First-principles data

We ran PBEsol on HSE06 bands + spin-orbit coupling on free carriers (electrons) in orthorhombic lead sulfide (Pnma) and found that its a-axis drift mobility (300 K) is 98 cm²/Vs, its 300 K charge-carrier drift mobility parallel to the b-axis is 130 cm²/Vs and its c-axis drift mobility (300 K) is 120 cm²/Vs.